Computed values

According to PET-MAD-S 1.6 (machine-learned potential), GaAl4Sb5 (I-4) has a cell volume V of 588.7 Å³ and a number of formula units Z of 2. At the SevenNet-l3i5 (machine-learned potential) level, cubic SnYb3O (Pm-3m, cubic) shows a volume of the unit cell of 108.6 Å³, a number of formula units Z of 1 and a volume per atom of 21.72 Å³. According to DFT-r2SCAN, rhombohedral Cd4HgSTe4 (R3m, rhombohedral) has a unit cell volume (hexagonal axes) of 996.0 Å³, a number of formula units Z of 3 and a volume per atom of 33.20 Å³. At the SevenNet-0 (machine-learned potential) level, tetragonal AgO (silver(II) oxide) (P4_2/mmc, tetragonal) shows a conventional cell volume of 60.97 Å³ and a number of formula units Z of 2. At the DFT-r2SCAN level, tetragonal AuCoSr2N (P4/mmm, tetragonal) shows a conventional cell volume of 102.7 Å³, a number of formula units Z of 1 and a volume per atom of 20.54 Å³. At the r2SCAN+D4 level, Ho3N2 (P-3m1) shows a conventional cell volume of 88.35 Å³ and a number of formula units Z of 1. At the r2SCAN+SOC level, tetragonal Rh2YB2C (I4/mmm, tetragonal) shows a unit cell volume of 146.9 Å³ and a number of atoms in the cell of 12. At the PBE+U level, perovskite yttrium orthoferrite shows a cell volume V of 231.6 Å³ and a number of formula units Z of 4. According to PET-OMat-S (machine-learned potential), tetragonal VSnCa2O6 (P4/mmm, tetragonal) has a unit-cell volume (Z = 1) of 125.2 Å³ and a volume per atom of 12.52 Å³. At the DFT-r2SCAN level, orthorhombic Pd3AgO6 (Cmmm, orthorhombic) shows a unit cell volume (20 atoms) of 228.6 Å³. At the optB86b-vdW level, HoIr2 (Fd-3m) shows a cell volume V (24 atoms) of 423.8 Å³ and a volume per atom of 17.66 Å³. At the PET-MAD-S 1.6 (machine-learned potential) level, monoclinic Al3B3N5Sb (Cm, monoclinic) shows a conventional cell volume of 266.0 Å³ and a number of atoms in the cell of 24. According to PET-OMAD-S (machine-learned potential), hexagonal Be (beryllium) (P6_3/mmc, hexagonal) has a unit-cell volume of 15.64 Å³, a number of atoms in the cell of 2 and a volume per atom of 7.821 Å³. According to DFT-r2SCAN, tetragonal ZrY4N5 (I4/m, tetragonal) has a volume of the conventional unit cell (Z = 2) of 280.0 Å³ and a volume per atom of 14.00 Å³. According to DFT-r2SCAN, orthorhombic TaMg3S4 (Cmmm, orthorhombic) has a cell volume V of 270.3 Å³, a number of atoms in the cell of 16 and a volume per atom of 16.90 Å³. According to rev-vdW-DF2, rock salt calcium telluride has a cell volume (8 atoms) of 254.7 Å³ and a volume per atom of 31.83 Å³. At the DFT-r2SCAN level, tetragonal ZnAuPd (I4mm, tetragonal) shows a unit cell volume of 91.20 Å³ and a number of atoms in the cell of 6. At the DFT-PBEsol level, hexagonal SrHOCl (P6_3mc, hexagonal) shows a volume of the unit cell of 144.0 Å³ and a number of formula units Z of 2. According to DFT (LDA), ZrSi4CGe4 (R3m) has a cell volume (hexagonal axes, 30 atoms) of 572.7 Å³ and a volume per atom of 19.09 Å³. According to PBE+D3(BJ), monoclinic SnSSe (Cm, monoclinic) has a unit cell volume of 431.4 Å³ and a number of formula units Z of 6. According to PBE+D3(BJ), Bi4Sb2Te9 (C2/m) has a unit-cell volume of 988.3 Å³, a number of formula units Z of 2 and a volume per atom of 32.94 Å³. According to AM05, monoclinic LaAs2 (lanthanum diarsenide) (P2_1/m, monoclinic) has a cell volume V (6 atoms) of 142.9 Å³. According to DFT-r2SCAN, hexagonal W26C27 (P-6m2, hexagonal) has a cell volume V (Z = 1) of 560.2 Å³. At the rSCAN level, trigonal SiGe3 (P3m1, trigonal) shows a unit-cell volume of 88.65 Å³ and a number of formula units Z of 1.